According to r2SCAN, SrMgPd (P-62m) has a reflectance (450 nm) of 45 %, a reflectance (550 nm) of 61 %, a reflectance (633 nm) of 74 % and a reflectance (650 nm) of 75 %.

At the r2SCAN level, Ta4Nb3Au (Pmmm) shows a reflectance (450 nm) of 52 %, a reflectance (550 nm) of 57 %, a reflectance (633 nm) of 64 % and a reflectance (650 nm) of 65 %.

At the r2SCAN level, LaZr2Ga2 (I4/mmm) shows a reflectance (450 nm) of 46 %, a reflectance (550 nm) of 49 %, a reflectance (633 nm) of 42 % and a reflectance (650 nm) of 42 %.

According to r2SCAN, Ta4CN3 (Pm-3m) has a reflectance (450 nm) of 82 %, a reflectance (550 nm) of 90 %, a reflectance (633 nm) of 88 % and a reflectance (650 nm) of 88 %.

At the r2SCAN level, YRuSi2 (P21/m) shows a reflectance (450 nm) of 40 %, a reflectance (550 nm) of 42 %, a reflectance (633 nm) of 41 % and a reflectance (650 nm) of 42 %.

At the r2SCAN level, CaRhAuSi2 (I-4m2) shows a reflectance (450 nm) of 37 %, a reflectance (550 nm) of 48 %, a reflectance (633 nm) of 59 % and a reflectance (650 nm) of 60 %.

At the r2SCAN level, MnFeCoSi (F-43m) shows a reflectance (450 nm) of 54 %, a reflectance (550 nm) of 57 %, a reflectance (633 nm) of 55 % and a reflectance (650 nm) of 54 %.

According to r2SCAN, Ba3In2Ge4 (C2/m) has a reflectance (450 nm) of 42 %, a reflectance (550 nm) of 42 %, a reflectance (633 nm) of 39 % and a reflectance (650 nm) of 39 %.

At the r2SCAN level, Rh4Ga3Ge (P4/mmm) shows a reflectance (450 nm) of 50 %, a reflectance (550 nm) of 50 %, a reflectance (633 nm) of 50 % and a reflectance (650 nm) of 50 %.

At the r2SCAN level, La5Pb3P (P63/mcm) shows a reflectance (450 nm) of 42 %, a reflectance (550 nm) of 47 %, a reflectance (633 nm) of 46 % and a reflectance (650 nm) of 46 %.

According to r2SCAN, Cu2HfGa (P63/mmc) has a reflectance (450 nm) of 51 %, a reflectance (550 nm) of 51 %, a reflectance (633 nm) of 49 % and a reflectance (650 nm) of 47 %.

According to r2SCAN, Ti2Pd3 (Cmcm) has a reflectance (450 nm) of 47 %, a reflectance (550 nm) of 49 %, a reflectance (633 nm) of 46 % and a reflectance (650 nm) of 46 %.